Simulation summary

crystal & symmetry & system & method & remark & result \\
\hline
Ba$_{2}$TaO$_{4}$ & I4/mmm & at 6 GPa & HSE06 & - & density of states within about 0.2 eV of the Fermi energy 0.235 states/eV per atom \\
Pt$_{3}$SSe$_{3}$Te$_{2}$ & Cm & +2% biaxial strain in the (001) plane & HSE06 & - & density of states within about 0.2 eV of the Fermi energy 0.223 states/eV per atom \\
nickeline (nickel monoarsenide) & P6$_{3}$/mmc & +0.75% biaxial strain in the (0001) plane & WC & - & density of states within about 0.2 eV of the Fermi energy 0.596 states/eV per atom; Fermi-surface average of v$_{F}$ 5.301 10⁵ m/s \\
YPd$_{2}$ZnGa$_{2}$ & P$\bar{3}$m1 & - & optPBE-vdW & - & density of states within about 0.2 eV of the Fermi energy 0.439 states/eV per atom \\
Zr$_{4}$NiSn & I422 & on the lattice of Zr4NiGe & r2SCAN+rVV10 & - & density of states within about 0.2 eV of the Fermi energy 1.034 states/eV per atom \\
Ti$_{3}$TaC$_{2}$N$_{2}$ & R$\bar{3}$m & - & r2SCAN+SOC & - & density of states within about 0.2 eV of the Fermi energy 0.355 states/eV per atom \\
TiMo2S6 & Cm & -1% biaxial strain in the (100) plane & rev-vdW-DF2 & - & density of states within about 0.2 eV of the Fermi energy 0.430 states/eV per atom; strain-induced change in total energy 1.661 meV per atom; mean in-plane normal stress in the tension-positive convention -1.374 GPa \\
MnCrAl & P4/nmm & - & PBEsol & - & density of states within about 0.2 eV of the Fermi energy 0.828 states/eV per atom; Hill-averaged shear modulus G$_{H}$ 130.0 GPa; modulus of elasticity (Hill average) 323.4 GPa; elastic stiffness coefficient c$_{11}$ 374.6 GPa; elastic stiffness coefficient c$_{12}$ 124.4 GPa; elastic stiffness coefficient c$_{13}$ 148.5 GPa \\
VNb3C2N2 & P3m1 & - & HSE06 & - & density of states within about 0.2 eV of the Fermi energy 0.438 states/eV per atom \\
NiAgCu6 & P2/m & at 2.5 GPa & PBEsol & - & density of states within about 0.2 eV of the Fermi energy 0.364 states/eV per atom \\
Ru5Ni & P-6m2 & at 5 GPa & r2SCAN-L & - & density of states within about 0.2 eV of the Fermi energy 0.981 states/eV per atom \\
Mo$_{3}$Ru$_{2}$ & R$\bar{3}$m & - & HSE06 & - & density of states within about 0.2 eV of the Fermi energy 0.633 states/eV per atom \\
ZnSn$_{2}$ & C2/m & - & LDA & - & density of states within about 0.2 eV of the Fermi energy 0.457 states/eV per atom; Fermi-surface average of v$_{F}$ 11.72 10⁵ m/s \\
Mn$_{2}$CrGeN(100) & I4/mcm & 5.2 Å film & r2SCAN & - & density of states within about 0.2 eV of the Fermi energy 0.589 states/eV per atom; spin polarization P close to the Fermi level 10.39 %; maximum local spin moment 3.167 μB \\
HfS2Se2Ta & C2/m, no. 12 & -2.25% biaxial strain in the (100) plane, other dimensions held & OFR2 & - & density of states within about 0.2 eV of the Fermi energy 0.331 states/eV per atom \\
CaYSe$_{2}$ & R$\bar{3}$m & +3% biaxial strain in the (0001) plane & LDA & - & density of states within about 0.2 eV of the Fermi energy 0.386 states/eV per atom; Fermi-surface average of v$_{F}$ 6.120 10⁵ m/s; strain-induced change in total energy 13.96 meV per atom; mean in-plane normal stress in the tension-positive convention 3.156 GPa \\
YPtZnAl$_{2}$ & I4mm & - & r2SCAN & - & density of states within about 0.2 eV of the Fermi energy 0.452 states/eV per atom; free-carrier plasma energy averaged over all directions 5.512 eV; unscreened plasma energy in the basal plane 5.731 eV; c-axis Drude plasma frequency 5.045 eV; product of resistivity and electron mean free path, averaged over directions 11.77 10⁻¹⁶ Ω m²; in-plane ρ$_{0}$ × λ (⊥ c) 10.61 10⁻¹⁶ Ω m² \\
GdPd$_{2}$Si$_{2}$ & I4/mmm & -1.5% uniaxial strain along [001] & PBEsol & - & density of states within about 0.2 eV of the Fermi energy 0.527 states/eV per atom; spin polarization P close to the Fermi level -12.85 %; maximum local spin moment 7.004 μB; strain-induced change in total energy 1.684 meV per atom; uniaxial tensile stress (negative in compression) -1.866 GPa \\
HfAu4Ag & C2/m & - & LDA (VWN) & doubtful: the cell's symmetry or starting geometry may have kept it from a lower structure & density of states within about 0.2 eV of the Fermi energy 0.513 states/eV per atom \\
ordered Cs$_{0.5}$Rb$_{1.5}$KAs & P3m1 & - & rev-vdW-DF2 & - & density of states within about 0.2 eV of the Fermi energy 0.680 states/eV per atom \\
Ir$_{4}$Cd$_{3}$Si & I4/mmm & - & HSE06 & - & density of states within about 0.2 eV of the Fermi energy 0.231 states/eV per atom; Hill-averaged shear modulus G$_{H}$ 57.30 GPa; modulus of elasticity (Hill average) 157.0 GPa; elastic stiffness coefficient c$_{11}$ 318.8 GPa; elastic stiffness coefficient c$_{12}$ 137.8 GPa; elastic stiffness coefficient c$_{13}$ 159.3 GPa \\
MoSn$_{2}$S$_{5}$Se & P3m1 & - & LDA & - & density of states within about 0.2 eV of the Fermi energy 0.176 states/eV per atom \\
Ga4N3Sb & P3m1 & - & PBEsol & - & density of states within about 0.2 eV of the Fermi energy 0.173 states/eV per atom \\
Y$_{2}$IrPd$_{3}$ & R$\bar{3}$m & at 12 GPa & r2SCAN+SOC & - & density of states within about 0.2 eV of the Fermi energy 0.712 states/eV per atom \\
WRe$_{4}$Al & F$\bar{4}$3m & - & PBEsol & - & density of states within about 0.2 eV of the Fermi energy 0.866 states/eV per atom; Hill-averaged shear modulus G$_{H}$ 58.81 GPa; modulus of elasticity (Hill average) 165.4 GPa; elastic stiffness coefficient c$_{11}$ 368.2 GPa; elastic stiffness coefficient c$_{12}$ 258.8 GPa; elastic stiffness coefficient c$_{44}$ 61.73 GPa \\
Zr$_{2}$AuAg & P4/mmm & on the lattice of Zr2AuZn & LDA & - & density of states within about 0.2 eV of the Fermi energy 1.013 states/eV per atom; Fermi-surface average of v$_{F}$ 4.565 10⁵ m/s \\
ScCu4Ga & Cmmm & - & HSE06 & - & density of states within about 0.2 eV of the Fermi energy 0.405 states/eV per atom \\
SnWMoS6 & P3m1 & - & HSE06 & - & density of states within about 0.2 eV of the Fermi energy 0.169 states/eV per atom \\
ScNi$_{5}$ & F$\bar{4}$3m & - & LDA & - & density of states within about 0.2 eV of the Fermi energy 1.357 states/eV per atom \\
Hf$_{3}$NbCN$_{3}$ & Immm & - & r2SCAN+SOC & - & density of states within about 0.2 eV of the Fermi energy 0.276 states/eV per atom \\
TaCr$_{2}$Mn & F$\bar{4}$3m & +1.2% biaxial strain in the (111) plane & HSE06 & - & density of states within about 0.2 eV of the Fermi energy 0.289 states/eV per atom; Fermi-surface average of v$_{F}$ 3.103 10⁵ m/s; strain-induced change in total energy 3.518 meV per atom; mean in-plane normal stress in the tension-positive convention 4.053 GPa \\
SrAl$_{2}$H$_{2}$(11$\bar{2}$0) & P$\bar{3}$m1 & 11.3 Å film & PBEsol & - & density of states within about 0.2 eV of the Fermi energy 0.357 states/eV per atom \\